| Crystal | Space group | Theory | Result |
|---|---|---|---|
| TaRuIrPt | Pmmm, orthorhombic | r²SCAN | cell volume (4 atoms) 59.44 Å³ |
| RuO2 | P42/mnm, tetragonal | WC | cell volume (6 atoms) 62.29 Å³ |
| RuO3 | Pm-3m | r²SCAN+rVV10 | cell volume 51.00 Å³; number of formula units Z 1 |
| MgZnIn | P-6m2, hexagonal | r²SCAN+SOC | cell volume 61.31 Å³; number of atoms in the cell 3 |
| YCuTe2 | P-3m1, trigonal | r²SCAN+rVV10 | cell volume (Z = 2) 226.2 Å³ |
| TiAg2Zn | I4/mmm, tetragonal | r²SCAN-L | cell volume 130.6 Å³; number of atoms in the cell 8 |
| Bi2TeO6 | Cmce | HSE06+D3 | cell volume 466.9 Å³; number of formula units Z 4 |
| NbMoW | P-3m1 | PET-MAD-S 1.6 (machine-learned potential) | cell volume 99.16 Å³; number of formula units Z 2 |
| CaNi4S2O6 | P-3m1, trigonal | r²SCAN | cell volume 161.9 Å³; number of atoms in the cell 13 |
| MgHgSe2 | I-42d, tetragonal | PBEsol | cell volume 438.7 Å³; number of formula units Z 4; volume per atom 27.42 Å³ |
| Ti5Rh3 | Im-3m, cubic | r²SCAN | cell volume 239.2 Å³; number of formula units Z 2 |
| RhSn | P213 | r²SCAN | cell volume (8 atoms) 137.4 Å³ |